Computed values

InAl2N3 in P3m1 | LDA | cell volume 141.6 Å³ | number of atoms in the cell 12 | volume per atom 11.80 Å³
barium lutetium tantalate in Fm-3m | HSE | conventional cell volume 589.2 Å³ | number of formula units Z 4 | volume per atom 14.73 Å³
W5Cu in Cmmm | EAM (force field) | unit cell volume (Z = 2) 186.6 Å³ | volume per atom 15.55 Å³
Sr5Mg4In in P4/mmm | r²SCAN | cell volume 361.6 Å³ | number of atoms in the cell 10
Pb4Se3Te in R-3m | HISS | unit cell volume (hexagonal axes, 24 atoms) 727.8 Å³
Y2TiAlN4 in P-42m | GGA-PBEsol | volume of the conventional unit cell (8 atoms) 113.6 Å³ | volume per atom 14.20 Å³
Cr23C6 in Fm-3m | BEEF-vdW | volume of the unit cell (Z = 4) 1177 Å³
Ca2Pd2Sn in C2/c | r²SCAN | unit cell volume (Z = 4) 456.6 Å³
Ni2SiP in Pmn2_1 | r²SCAN | cell volume V (Z = 2) 95.92 Å³ | volume per atom 11.99 Å³
wurtzite gallium(III) arsenide in P6_3mc | LDA | unit cell volume 89.50 Å³ | number of atoms in the cell 4 | volume per atom 22.38 Å³
Sb2Si2O7 in Fdd2 | r²SCAN | unit cell volume 1549 Å³ | number of formula units Z 8
Al4SnO8 in C2/m | r²SCAN | unit-cell volume 274.3 Å³ | number of formula units Z 2
In2TiCl6 in P-3m1 | SCAN+rVV10 | unit cell volume 229.4 Å³ | number of formula units Z 1 | volume per atom 25.49 Å³
Tb6Zr6N11 in C2/m | r²SCAN | cell volume V (Z = 4) 1289 Å³
AlHf3N5 in Cmcm | r²SCAN | unit cell volume 399.6 Å³ | number of formula units Z 4
TaSTe in P-6m2 | PBE+D3(BJ) | unit-cell volume 128.6 Å³ | number of formula units Z 2
ordered In0.625Al0.375N in C2/m | GGA-PBEsol | unit cell volume (32 atoms) 351.9 Å³ | volume per atom 11.00 Å³
hexagonal moly disilicide | LDA | unit cell volume (Z = 3) 117.3 Å³ | volume per atom 13.04 Å³
PtRh5S8 in F-43m | r²SCAN | unit cell volume (56 atoms) 952.0 Å³
Ni2Al in Fd-3m | SevenNet-0 (machine-learned potential) | unit-cell volume (Z = 8) 295.8 Å³
Al3BSb2As2 in Pmm2 | SevenNet-l3i5 (machine-learned potential) | cell volume 193.8 Å³ | number of formula units Z 1 | volume per atom 24.23 Å³
beryllium arsenide in P6_3/mmc | GGA-PBEsol | volume of the unit cell 151.6 Å³ | number of atoms in the cell 10
Ni8N in Fm-3m | GGA-PBEsol | cell volume V 360.4 Å³ | number of atoms in the cell 36
tristrontium dibismuthide in R-3c | r2SCAN+rVV10 | conventional cell volume (hexagonal axes, Z = 6) 1366 Å³